First-principles data

cubic InLi3N2 (Ia-3) was studied in DFT-r2SCAN, where its cell volume V (96 atoms) equals 1028 Å³.